Computed values

compound & space group & system & functional & result \\
\hline
Zr$_6$Rh$_7$Al$_{16}$ & Fm-3m, #225 & - & DFT-r2SCAN & Drude plasma frequency 1.67 eV; square root of the mean-square Fermi velocity 1.88 ×10⁵ m/s; λ × ρ$_0$ 37.7 ×10⁻¹⁶ Ω m²; spin polarization of the current -38 % \\
Y5SbS4 & Immm & - & DFT-r2SCAN & hyperbolic bandwidth 0.00 eV; average imaginary part of the interband relative permittivity (800–2500 nm) 12 \\
paracostibite cobalt antimony sulfide & - & - & DFT-r2SCAN & S 3p electron count per atom (filled states) 4.5; mean energy of the filled sulfur 3p states measured from the valence band edge -4.30 eV \\
MgAuGa & P-62m, #189 & (10-10) facet, top layer Mg, then Au & DFT-r2SCAN & vertical relaxation of surface magnesium (negative towards the centre of the slab) -0.03 Å \\
ZrNiGe$_4$ & P4/mmm, #123 & - & PBEsol+DMFT & computed E$_{gap}$ 0.00 eV \\
Li$_2$MgIr & P-43m, #215 & - & DFT-r2SCAN & enthalpy of formation -0.15 eV per atom \\
CrAl$_2$S$_4$ & P-1, #2 & - & DFT-HSE06 & largest local magnetic moment (spin contribution) 3.494 μ_B \\
OsTc2O8 & P-3m1 & - & r²SCAN+rVV10 & average volume per atom 14.1 Å³/atom \\